DFT results

r2SCAN run on PtTl2 in I4/mcm finished: elastic shear modulus = 22 GPa, Young's modulus of elasticity = 61 GPa
r2SCAN run on Ba2Ca3Ag2 in C2/m finished: elastic shear modulus = 8.2 GPa, Young's modulus of elasticity = 21.4 GPa, Poisson's ratio σ = 0.31, crystallographic density Dx = 3.73 g/cm^3, inverse volume compressibility = 18.8 GPa, elastic anisotropy index Aᵁ = 0.93
r2SCAN run on La3Ag3Zn8 in Immm finished: elastic shear modulus = 22.9 GPa, Young's modulus of elasticity = 62.2 GPa, Poisson's ratio σ = 0.36, crystallographic density Dx = 7.53 g/cm^3, inverse volume compressibility = 74.0 GPa, elastic anisotropy index Aᵁ = 3.5
r2SCAN run on BaCa₂CuSr in P4/mmm, no. 123 finished: elastic shear modulus = 11.9 GPa, Young's modulus of elasticity = 29.4 GPa, Poisson's ratio σ = 0.23, crystallographic density Dx = 2.87 g/cm^3, inverse volume compressibility = 18.4 GPa, elastic anisotropy index Aᵁ = 0.06